Within HSE06, the (0001) surface of SrAg2Te2 (P-3m1) (ending in Ag over Te, from the bulk band edges) is found to have a surface ionization energy of 5.2 eV.
Within r²SCAN+rVV10, Cd$_{3}$SeS$_{2}$ (Cmc2$_{1}$, No. 36) is found to have a shear modulus of 15 GPa and a Young's modulus of 42 GPa.
BaMoN3 (C2/m) was studied in r²SCAN, where its electron density of states mass equals 5.6 m_e, its effective density of conduction states at 300 K equals 3.3e+20 per cm³, its distance to the next conduction band equals 0.99 eV, its hole mass equals 2.1 m_e, its hole density of states mass equals 2.9 m_e and its effective density of valence states at 300 K equals 1.2e+20 per cm³.
Li$_{3}$Ba$_{2}$NbN$_{4}$ (C2/c, No. 15) was studied in r²SCAN, where its electron effective mass equals 1.70 m_e.